Within r2SCAN+U, TiV19O20 in I4 is found to have a shear modulus of 89 GPa and a Young's modulus of 231 GPa.